Formula	Space group	System	Theory	Remark	Result
Ta3NbC2As2	P3m1	-	r²SCAN	-	Vzz(Nb) 1.74 ×10²¹ V/m²; (Vxx − Vyy)/Vzz at the Nb site 0.00; magnitude of the Nb quadrupole coupling constant 13.5 MHz; Nb NQR frequency ν_NQR (highest line) 2.24 MHz
Cl_i at the NiGe(101)/Ge(111) interface	-	1.79×10¹⁴ atoms/cm²	r²SCAN	another sort of site lies lower; the Fermi level reaches a band edge; a lone dopant may differ; an idealized interface; this method failed its lab check	electron Schottky barrier height shift, doped minus undoped 0.11 eV
cubic LaH2(110) on a tetragonal Bi2OS2(001) substrate	-	-	r2SCAN+rVV10	-	d_min (film–substrate) 2.80 Å
orthorhombic Mg3Ga6Al	Immm	-	r²SCAN	-	real part ε1 of the complex permittivity for 633 nm light -26; Im(ε) at 633 nm 35
TaFe	Pm-3m	(110) surface, 4.3 Å film	HISS	doubtful	workfunction 4.61 eV
monoclinic CaLa2RuO6	P21/c	-	r²SCAN	-	shear modulus of elasticity 48.7 GPa; modulus of elasticity 132 GPa; transverse contraction ratio 0.35; ρ 6.25 g/cc; B 148 GPa; universal anisotropy 0.45
hexagonal ZnTe (zinc telluride)	P6422	electron transport	HSE06+SOC	-	600 K Seebeck coefficient when doped to 1e+18 carriers per cubic centimeter -459 μV/K; 600 K Seebeck coefficient when doped to 1e+19 carriers per cubic centimeter -275 μV/K; 600 K Seebeck coefficient when doped to 1e+20 carriers per cubic centimeter -124 μV/K
orthorhombic LiC4PN4F2	Pbcm	-	r²SCAN	-	Vzz(Li) -0.038 ×10²¹ V/m²; (Vxx − Vyy)/Vzz at the Li site 0.13; magnitude of the Li quadrupole coupling constant 0.036 MHz; Li NQR frequency ν_NQR (highest line) 0.018 MHz; Vzz(P) -1.53 ×10²¹ V/m²; (Vxx − Vyy)/Vzz at the P site 0.66